DFT results

| crystal | space group | functional | remark | bulk over shear modulus | longitudinal sound speed [km/s] | transverse sound speed [km/s] | mean sound speed [km/s] | Debye temperature [K] | minimum lattice thermal conductivity [W/(m K)] |
|---|---|---|---|---|---|---|---|---|---|
| quaternary Heusler AlCoFeTa | - | r2SCAN | metallic, and in good metals electrons carry most of the heat | 1.56 | 5.93 | 3.49 | 3.87 | 489 | 1.3 |
| MnCrSc | I2$_1$2$_1$2$_1$, #24 | r2SCAN | metallic, and in good metals electrons carry most of the heat | 1.56 | 4.97 | 2.93 | 3.24 | 369 | 0.88 |
| MoSnInO$_6$ | P4$_2$nm, #102 | r²SCAN+U | - | 2.26 | 7.20 | 3.80 | 4.25 | 552 | 1.6 |
| Ni$_5$Gd | P6/mmm, #191 | r2SCAN | metallic, and in good metals electrons carry most of the heat | 2.13 | 5.32 | 2.86 | 3.19 | 401 | 1.1 |
| HgCs$_2$Se$_2$ | Pbam, #55 | r²SCAN+rVV10 | - | 2.36 | 2.19 | 1.14 | 1.28 | 111 | 0.21 |
| cubic RhMnNb6 | Pm-3 | r2SCAN | metallic, and in good metals electrons carry most of the heat | 2.12 | 5.87 | 3.16 | 3.53 | 407 | 1.0 |
| FeMnSi$_2$O$_6$ | C2/c, #15 | r²SCAN+U | - | 1.88 | 6.39 | 3.56 | 3.97 | 523 | 1.5 |
| Zn$_5$RhY$_6$ | Cmmm, #65 | r2SCAN | metallic, and in good metals electrons carry most of the heat | 1.94 | 4.48 | 2.47 | 2.76 | 293 | 0.67 |